1. Rh4CuCoTi6 (space group I4/mmm): r²SCAN (remark: doubtful: the cell and its end members may not have kept one structure) ΔE_mix vs. P4/mmm Ti3CoRh2 and P4/mmm Ti3CuRh2 0.209 meV per atom